Computed values

Q: What does PBEsol give for H2MnFeO4 in #26?
A: The DOS within ~0.4 eV of E_F is 0.400 states/eV per atom, the DOS spin polarization near E_F is -51.31 % and the largest atomic spin magnetic moment is 3.480 Bohr magnetons.

Task: estimate the r2SCAN+U+rVV10 result for CsTi2Cl7 in #13.
Answer: formation energy -2.0 eV/atom